{"compound": "Cr2GeO6", "space_group": "P42/mnm", "method": "r²SCAN+U", "unit cell volume (Z = 2) [Å³]": 169.7}